We ran DFT-r2SCAN on BaCu2Sn2 in P4/nmm and found that its net moment per formula unit is 0.00 μB.
When Mn3O5F in P2/m, No. 10 is calculated with r2SCAN+U, the total magnetic moment per formula unit is 10.00 μB.
We ran HSE06+D3 on Ca2ZnAsN in P21/m, No. 11 and found that its net magnetic moment is 0.00 μB per formula unit.
When Ge6Sb3As in Pm, No. 6 is calculated with r2SCAN+rVV10, the net moment per formula unit is 0.00 μB.